Calculations on CuRh2 in P-3m1 with HISS yield a N(E) within ~0.2 eV of E_F of 0.645 states/eV per atom and an average Fermi velocity of 5.756 10⁵ m/s.